Calculated properties

BiScTe3 in #160 / r2SCAN+rVV10 / mean electron effective mass 1.10 m_e